First-principles data

Compound & Space group & Case & Functional & Formation energy of interstitial H⁺ at the valence-band top [eV] \\
\hline
Mg12TeS11 & P21/m & hydrogen in an interstitial position (H_{i}) & r2SCAN, against HSE06's band edges & 1.57 \\